r²SCAN + spin-orbit coupling gives Na3P3O6N3H3·H2O (C2) an Eg (r2SCAN+SOC) of 5.51 eV. r²SCAN+U+rVV10 gives rhombohedral cesium lead cobalt chloride (CsPbCo2Cl8) (R-3) a N(EF) with SOC of 0.40 per eV per atom. r²SCAN gives monoclinic calcium manganese nitride (CaMn3N3) (P21/m) a ρ × λ (worst axis) of 217 ×10⁻¹⁶ Ω m². r²SCAN+U gives hexagonal copper hafnium oxide (CuHfO3) (P63cm) a density of 8.50 g/cc and an energy relative to competing phases of 92 meV atom⁻¹. r²SCAN predicts that orthorhombic BeInPO4 (Pna21) has an avg. Bader charge (Be) of 1.77 e, an avg. Bader charge (In) of 0.84 e, an avg. Bader charge (P) of 3.90 e and an avg. Bader charge (O) of -1.63 e. r²SCAN gives tetragonal La2Pd3InSn4 intermetallic (P-4m2) a formation energy per atom of -0.78 eV per atom. DD-RSH-CAM predicts that a vacant bismuth site (Va_{Bi}) in orthorhombic Ba2ZnBi2 intermetallic (Ibam) (remark: further charges may be stable) has a trap level Et − Ev (+/0) of 0.56 eV and a donor ionization energy (+/0) of 0.02 eV. r²SCAN gives TlYbS2 (R-3m) a Pugh's ductility index (B/G) of 1.78, a compressional wave velocity of 3.42 km s⁻¹, a speed of sound (transverse waves) of 1.94 km s⁻¹, a Debye-averaged speed of sound of 2.16 km s⁻¹, a θD of 219 K and a minimum lattice thermal conductivity κ_min of 0.47 W/mK. r²SCAN+rVV10 shifted to the HSE06 gap predicts that triclinic C28H26N2Te2 (P-1) has a refractive index in the long-wavelength limit of 2.01, a high-frequency dielectric constant of 4.05, a refractive index n (λ = 589 nm) of 2.28, an optical birefringence (λ → ∞) of 0.444, an optical anisotropy Δn (589 nm) of 0.881 and an absorption threshold for vertical transitions at α = 1 μm⁻¹ of 1.95 eV. r²SCAN+rVV10 predicts that triclinic C13H7CdNO5 (P-1) has a pressure derivative of the band gap of -40.0 meV/GPa, a theoretical change in band gap per unit volumetric strain of 0.55 eV, a theoretical rate of change of the minimum vertical gap with the natural logarithm of volume of 0.14 eV and a bulk modulus of elasticity of 13.7 GPa. HSE predicts that migration of the C_{Si}–Va_{Si} pair in silicon (q=0, unpaired electrons: 2) (remark: If the spin changes on the way, to 0 unpaired electrons, the barrier in r2SCAN could be as low as 2.46 eV; If the spin changes on the way, to 0 unpaired electrons, the barrier in HSE06 could be as low as 2.37 eV; this method missed its lab check) has a migration barrier in all three dimensions of 2.49 eV. r²SCAN + spin-orbit coupling predicts that monoclinic lanthanum copper sulfide (La2CuS4) (P21/c) has a Seebeck coefficient along the maximum-conductivity direction at zero doping and T = 900 K of 54 uV/K, an intrinsic S at T = 900 K along the principal axis with the second-largest σ of 483 uV/K and an undoped Seebeck coefficient along the third-best conducting direction at 900 K of -281 uV/K. r²SCAN predicts that a neutral vacant oxygen site (Va_{O}) in cation-ordered rock-salt lithium orthoniobate (O-rich chemical potential, lattice site 8c, frac. coords. [0.11, 0.11, 0.11]) has an unrelaxed formation energy E_f of 6.15 eV and a net moment change of 0.0 μ_B. optB88-vdW+U predicts that VInBiF6 (P3) has a net spin moment of 0.33 Bohr magnetons per atom. r²SCAN+rVV10 with HSE06 band edges gives a sulfur antisite on the mercury site (S_{Hg}) in cinnabar (mercury sulfide) (P3221) (growth conditions giving the lowest defect formation energy) (remark: further charges may be stable) a ΔHf (EF = E_VBM + Eg/2) of 1.29 eV. r²SCAN+rVV10 predicts that monoclinic Nb2NiSe4S2 (C2/m) has a N_3d(EF) of Ni in states/(eV·Ni atom) of 0.15, a N_4d(EF) of Nb in states/(eV·Nb atom) of 0.39, a N_4p(EF) of Se in states/(eV·Se atom) of 0.078 and a N_3p(EF) of S in states/(eV·S atom) of 0.061. r²SCAN predicts that orthorhombic cesium niobium tungsten oxide (CsNbWO6) (Imma) has a density of states effective mass for electrons of 1.0 m0, an effective DOS Nc (T = 300 K) of 2.6e+19 per cm³, a gap to the next-higher conduction band of 0.04 eV, an effective mass of a hole (m*h) of 2.3 m0, a mdh* of 5.5 m0 and a VB effective density of states at room temperature of 3.3e+20 per cm³. HSE predicts that a (101) film of RbIF (about 8 Å thick (on the ordered crystal's own axes)) has an electron affinity χ of 2.45 eV. r²SCAN gives trigonal palladium trifluoride (P321) a vibrational Helmholtz energy A_vib at 50 K of 47 meV atom⁻¹, a vibrational Helmholtz energy A_vib at 100 K of 44 meV atom⁻¹, a vibrational Helmholtz energy A_vib at 200 K of 30 meV atom⁻¹, a vibrational Helmholtz energy A_vib at 298 K of 7 meV atom⁻¹, a vibrational Helmholtz energy A_vib at 600 K of -103 meV atom⁻¹ and a vibrational Helmholtz energy A_vib at 1000 K of -307 meV atom⁻¹. r²SCAN predicts that orthorhombic calcium tin germanide (CaSnGe) (Cmcm) has a formation energy per atom of -0.45 eV per atom. r²SCAN+U predicts that Cs2KVF6 (R-3m) has an elastic constant C11 of 65.0 GPa, an elastic constant C12 of 25.7 GPa, an elastic constant C13 of 29.5 GPa, an elastic constant C33 of 60.8 GPa, an elastic constant C44 of 22.3 GPa and an elastic constant C14 of -5.4 GPa. r²SCAN gives the (112) surface of tetragonal LaZn2InAl intermetallic (I-4m2) (terminated by Zn over LaInAl) an E_surf of 1.03 J/m². r²SCAN predicts that monoclinic ordered Ba2.5Ca0.5Ag2 (C2/m) has a 5p-projected electron count per Ba site in the occupied bands of 6.0, a normalized first moment of the occupied Ba 5p projected density of states about EF of -14.65 eV, a 4d-projected electron count per Ag site in the occupied bands of 9.9 and a normalized first moment of the occupied Ag 4d projected density of states about EF of -5.02 eV. r²SCANh predicts that orthorhombic silicon monoselenide (Cmc21) has a high-frequency dielectric constant of 6.47, a frequency of the lowest-lying optic mode at the zone centre of 56 cm-1 and a highest zone-centre phonon wavenumber with the longitudinal-optical (LO) correction of 530 cm-1.